Compound & Space group & Theory & Remark & Result \\
\hline
FeMnPtTi & Pmmm & DFT-r2SCAN & doubtful & volume of the conventional unit cell (4 atoms) 56.45 Å³; volume per atom 14.11 Å³ \\
TaNb3N4 & Pmm2 & DFT-PBEsol & - & cell volume 85.20 Å³; number of formula units Z 1 \\
Cl$_{4}$CsInMn & P2$_{1}$/m & r²SCAN+U+rVV10 & - & unit cell volume 426.9 Å³; number of atoms in the cell 14 \\
CdHgMg$_{4}$S$_{6}$ & P1 & MACE-MPA-0 (machine-learned potential) & - & cell volume (12 atoms) 291.5 Å³; volume per atom 24.29 Å³ \\
ErScO$_{2}$ & R-3m & DFT-PBEsol & - & cell volume V (hexagonal axes, 12 atoms) 194.6 Å³ \\
C$_{2}$H$_{12}$Ga$_{2}$N$_{2}$ & P2$_{1}$/c & r²SCAN+D4+SOC & - & unit cell volume 339.9 Å³; number of formula units Z 2 \\
GaMg$_{2}$Ti & P4/mmm & vdW-DF3-opt2 & - & conventional cell volume 70.68 Å³; number of atoms in the cell 4; volume per atom 17.67 Å³ \\
Sr4Hg3Tl & P4/mmm & DFT-r2SCAN & - & unit cell volume 254.7 Å³; number of formula units Z 1 \\